Computed values

spinel MgSc$_2$S$_4$ by G0W0 from r2SCAN => G₀W₀ conduction-band complexity factor 0.9, G0W0 electron effective mass along the lightest direction 0.57 m₀, maximum eigenvalue of the G0W0 electron effective mass tensor 0.57 m₀, assured Fermi surface complexity factor for electrons from G0W0 0.9, assured conduction-band density of states effective mass in the G0W0 approximation 0.54 m₀